Computed values

When HfGe3 (#63) is calculated with r²SCAN, the unit cell volume is 288.3 Å³ and the number of atoms in the cell is 16. When CaMg2As2 (#164) is calculated with SevenNet-l3i5+D3(BJ) (machine-learned potential), the unit cell volume (5 atoms) is 113.3 Å³.